Simulation summary

## La2MgInN (space group P4/mmm)
r²SCAN results
mean Bader basin volume (La): 23.9 Å³
mean Bader basin volume (Mg): 9.1 Å³
mean Bader basin volume (In): 44.9 Å³
mean Bader basin volume (N): 18.5 Å³